Simulation summary

r2SCAN+rVV10 predicts that orthorhombic LaAsTe(100)/tetragonal CuGaSe2(110) has a work of separation per unit area of 0.666 J m⁻², a shortest nearest-neighbor distance across the interface of 2.43 Å and an interface dipole of -1.93 eV.
r2SCAN+rVV10 predicts that tetragonal AgInS2(110)/tetragonal InGaAs2(112) [zincblende (110)], coincidence cell 2 has a work of separation per unit interface area of 1.26 J m⁻², a distance between the closest film and substrate atoms of 2.33 Å and an interface dipole of 0.38 eV.
r2SCAN+rVV10 predicts that rhombohedral Y2C(0001)/fcc Au(111) has a work of separation per unit area of 3.48 J m⁻², a shortest nearest-neighbor distance across the interface of 2.85 Å and an interfacial contact potential of -1.10 eV.
r2SCAN+rVV10 gives L12 NbIr3(110)/orthorhombic LaScO3(100) (remark: this method failed a lab check: work of separation) a work of separation per unit area of 2.43 J m⁻².
r2SCAN+rVV10 gives rhombohedral RbLaO2(0001)/A-type Nd2O3(0001) a work of separation per unit area of 0.215 J m⁻², a shortest nearest-neighbor distance across the interface of 3.45 Å and an interface dipole of -0.407 eV.
r2SCAN+rVV10 predicts that Pm-3m Sc3InN(110) on Fd-3m LaNi2(110) has a work of separation per unit area of 2.52 J m⁻², a shortest nearest-neighbor distance across the interface of 1.96 Å and an interfacial contact potential of 0.145 eV.
r2SCAN+rVV10 predicts that I-42d MgGeAs2(110) on P21/c La2Si2O7(001) has a work of separation per unit area of 0.98 J m⁻² and a shortest nearest-neighbor distance across the interface of 1.93 Å.
r2SCAN+rVV10 gives cubic Mo3Si(110)/cubic V3Si(110), coincidence cell 2 a work of separation per unit area of 6.59 J m⁻², a shortest nearest-neighbor distance across the interface of 2.36 Å and an interfacial contact potential of -0.107 eV.